{"formula": "calcium palladium silver germanide (Ca2Pd3AgGe4)", "sg": "No. 115", "xc": "DFT (r2SCAN)", "absorption of a small sphere in water (400 to 700 nm) [μm²/μm³]": 38, "absorption of a small sphere in water (700 to 1350 nm) [μm²/μm³]": 3.9}
{"formula": "Ta-Nb-Pd compound Ta5Nb4Pd2", "sg": "No. 12", "xc": "DFT (r2SCAN)", "interband ε2 (3 eV)": 16, "interband ε2 (5 eV)": 14}
{"formula": "Zn3Te2Se", "sg": "Cc", "xc": "GW (G0W0 from r2SCAN)", "calculated least direct gap [eV]": 2.49, "quasiparticle weight at valence top": 0.78, "quasiparticle weight at conduction bottom": 0.80, "calculated band gap with spin-orbit coupling [eV]": 2.28, "calculated least direct gap with spin-orbit coupling [eV]": 2.28}
{"formula": "RbTmO2(0001) [R-3m] on LuPO4(100) [I41/amd]", "xc": "r2SCAN+rVV10 with HSE06 band edges", "remark": "4f levels left out", "valence offset (film less substrate) [eV]": 6.25, "conduction offset (film less substrate) [eV]": 3.08}
{"formula": "double perovskite strontium iron niobate", "sg": "No. 87", "xc": "r2SCAN+U", "volume [Å³/atom]": 13}
{"formula": "radium uranium nitride (Ra4UN4)", "sg": "No. 12", "xc": "r2SCAN+rVV10", "layer thickness between outermost nuclei [Å]": 6.61, "layer spacing in the crystal [Å]": 10.18, "shortest contact between layers [Å]": 4.93}
{"formula": "Sc4NbGa3", "sg": "I4/mmm", "xc": "MACE-MPA-0 (machine-learned potential)", "bulk modulus [GPa]": 86}
{"formula": "copper indium silicide (Cu2In3Si2)", "sg": "No. 12", "xc": "DFT (PBEsol)", "remark": "doubtful", "density of states within about 0.2 eV of the Fermi level [states/eV per atom]": 0.354}
{"formula": "titanium vanadium sulfide (TiVS4)", "sg": "No. 109", "xc": "MS-PBEl", "remark": "doubtful: it includes the strain energy of another functional's geometry", "formation energy [eV/atom]": -0.9}
{"formula": "AcTiAsO2", "sg": "Cmcm", "xc": "DFT (r2SCAN)", "formation energy [eV/atom]": -2.8}
{"formula": "Mg-Cu-Zn compound MgCuZn4", "sg": "No. 51", "xc": "DFT (r2SCAN)", "nearest neighbours (Cu–Zn) [Å]": 2.47, "nearest neighbours (Mg–Cu) [Å]": 2.65}
{"formula": "strontium zinc oxide (SrZn2O3)", "sg": "No. 36", "case": "temperature: 300, grain: 20", "xc": "hybrid DFT (HSE06)", "lattice thermal conductivity along c at 300 K by the Boltzmann equation in HSE06 [W/(m K)]": 6.51}